PBEsol+U gives ZnNi2V2O8 (Cmce) (remark: another spin order may be lower) a magnetic moment per formula unit of 4.00 μB.